crystal  symmetry  theory  result
Ba<sub>2</sub>HfTaO<sub>6</sub>  No. 225  r2SCAN+rVV10  unit cell volume 558.8 Å³; number of atoms in the cell 40; volume per atom 13.97 Å³
Cd  Fm-3m  GGA-PBE  unit cell volume (4 atoms) 90.02 Å³